Simulation summary

| formula | symmetry | theory | result |
|---|---|---|---|
| ZrRuNiZn | F-43m | DFT-r2SCAN | unit cell volume (Z = 4) 234.2 Å³ |
| Au2CdSnS3Te | Cm | BEEF-vdW | unit cell volume (Z = 2) 453.8 Å³ |
| Cs2Mg3SnP4 | Ibam | r²SCAN+rVV10 | unit cell volume 1109 Å³; number of atoms in the cell 40 |
| CuYMgAs2 | Cm | DFT-PBEsol | unit cell volume (Z = 2) 200.3 Å³ |